DFT results

Compound  Symmetry  Case  experimental value  Functional  Remark  Result
IrAgIn$_{4}$  I4/mcm  -  -  r2SCAN meta-GGA  -  DOS at the Fermi level (SOC included) 0.49 per eV per atom
LiPbAuSe2  P2/c  -  -  r2SCAN+rVV10  -  electron density-of-states effective mass 0.34 m0; CB effective density of states at 300 K 5e+18 per cm³; energy separation between the two lowest conduction bands 0.44 eV; hole effective mass m$_{p}$* 0.46 m0; hole density-of-states effective mass 0.50 m0; effective density of states at the valence band edge at 300 K 9e+18 per cm³
NaPd$_{4}$P$_{2}$  Cmmm  -  -  r2SCAN meta-GGA  -  E$_{f}$ -0.55 eV per atom
ordered Hf$_{0.5}$Zr$_{0.5}$O$_{2}$  P$\bar{4}$m2  conduction electrons  -  r2SCAN + spin-orbit coupling  -  maximum PF/τ at 300 K with a Seebeck coefficient of at least 100 μV/K in magnitude 5.6 ×10¹⁰ W/(m K² s)
C$_{8}$H$_{20}$Cu$_{4}$N$_{2}$O$_{18}$P$_{4}$  P$\bar{1}$  -  -  r2SCAN+rVV10  -  ΔE$_{hull}$ 198 meV per atom; cohesive energy 4.50 eV per atom; calculated density 2.56 g/cm3
BaCdPt$_{2}$In  F222  -  -  r2SCAN meta-GGA  -  volume 24.0 Å³/atom
V$_{2}$RuPt$_{3}$Si$_{4}$  P$\bar{4}$m2  at 15 GPa  -  DFT (PBEsol)  -  volume 14.1 Å³/atom
amorphous O$_{75}$W$_{25}$  -  Zr substitutional on W ($\mathrm{Zr_{W}}$), mean over sites  -  HSE06 hybrid DFT  this method failed its lab check; a learned potential made the glass; the carrier often lies away from the defect  E(-3/-2) - E$_{VBM}$ 3.45 eV; E$_{CBM}$ - E(-3/-2) 0.32 eV
USc3Na3Se8  R-3m, No. 166  -  -  r2SCAN+rVV10  -  electron density-of-states effective mass 7.3 m0; CB effective density of states at 300 K 4.9e+20 per cm³; E(next same-spin CB) − E(lowest CB) 0.13 eV; hole effective mass m$_{p}$* 5.7 m0; hole density-of-states effective mass 5.9 m0; effective density of states at the valence band edge at 300 K 3.6e+20 per cm³
Cd2Sn2S3Se  Cm  -  -  DFT (PBEsol)  -  static dielectric constant κ 39.3
MgSc$_{4}$Ag$_{2}$Zn  R$\bar{3}$m  -  -  HSE06 hybrid DFT  -  density of states within about 0.2 eV of the Fermi energy 0.625 states/eV per atom; VRH shear modulus G 38.73 GPa; Hill-averaged Young's modulus 98.74 GPa; C11 137.6 GPa; C12 48.76 GPa; C13 33.41 GPa
LaBi (100) on NaF (100)  -  -  -  r2SCAN+rVV10  -  minimum interfacial distance 2.63 Å; potential step due to the interface dipole 1.93 eV
Ta$_{2}$B  I4/mcm  -  -  r2SCAN meta-GGA  -  unscreened Drude plasma energy 4.66 eV; minimum unscreened plasma energy over polarizations 3.71 eV; lowest plasmon excitation energy 22.72 eV; solar absorptance α$_{s}$ (opaque) 44 %; visible transmittance T$_{vis}$ at a film thickness of 10 nm 21 %; width of the hyperbolic region 0.00 eV
defect chalcopyrite ZnAl$_{2}$Te$_{4}$  -  -  density = 4.95 g/cm³ (defect chalcopyrite (uncertain))  HSE06+D3  -  calculated direct gap E$_{g}$^dir 2.56 eV; calculated E$_{g}$ (with SOC) 1.99 eV; calculated density 5.15 g/cm3; formation energy with respect to competing phases -31 meV per atom
Cu3Au7  C2/m  -  -  r2SCAN meta-GGA  -  unscreened Drude plasma energy 7.52 eV; minimum unscreened plasma energy over polarizations 6.77 eV; plasmonic FOM (−Re ε/Im ε) at 633 nm 1.4; solar absorptance α$_{s}$ (opaque) 22 %; visible transmittance T$_{vis}$ at a film thickness of 10 nm 45 %; width of the hyperbolic region 0.00 eV
Sr$_{2}$PtTiO$_{6}$  I4/m  p-type transport  -  r2SCAN + spin-orbit coupling  The undoped crystal's own electrons and holes change the coefficient by 10 μV/K or more up to 10¹⁸ per cm³ at 900 K, and the second set's often at heavier doping and lower temperature too. Those values hang on the gap, and on giving electrons and holes the same relaxation time. r2SCAN usually makes a gap too narrow. HSE06 gives these bands a gap of 2.48 eV  (PF/τ)_max (300 K) 20 ×10¹⁰ W/(m K² s); (PF/τ)_max (600 K) 36 ×10¹⁰ W/(m K² s); (PF/τ)_max (900 K) 44 ×10¹⁰ W/(m K² s)